r2SCAN gives Hf3TiRh2 (P4mm) ((001) plane strained biaxially by -1.5%) a lattice strain perpendicular to the (001) planes of 1.911 %.

r2SCAN+rVV10 predicts that MnSb4SeS6 (C2/m) has a nearest-neighbour bond length d(Mn–S) of 2.45 angstrom, a nearest-neighbour bond length d(Sb–S) of 2.49 angstrom and a nearest-neighbour bond length d(Sb–Se) of 2.81 angstrom.

r2SCAN+D4 predicts that Si2Te3 (R-3m) has a magnetization M of 0.00 Bohr magnetons per atom.

r2SCAN predicts that Pd14PtZn (Amm2) has a site-resolved magnetic moment (Pt) of 0.36 μ_B.

r2SCAN+rVV10 with HSE06 band edges gives Te on Cd's site in Cd4TeSe3 (R3m) (site 3a at 0 0 0.49) (remark: further charges may be stable) a (+1/0) level relative to the valence band maximum of 0.11 eV and a (+1/0) level's depth below the conduction band minimum of 0.80 eV.

r2SCAN+rVV10 gives C5H2N2O6U (C2/c) a density-of-states mass m_d* for holes of 17 m₀, a valence band effective density of states N_v at 300 K of 1.7e+21 cm^-3 and a VB1–VB2 splitting of 0.00 eV.

r2SCAN with HSE06 band edges gives interstitial H in Ti2FePtSb2 (I-42d) a (+1/−1) level relative to the valence band maximum of 1.22 eV and a (+1/−1) level's depth below the conduction band minimum of 0.37 eV.

r2SCAN+SOC predicts that C5H5Cl2N3 (Iba2) has a spin-splitting energy ΔE (VB) of 0.00 meV and a magnitude of the conduction-band spin splitting of 0.00 meV.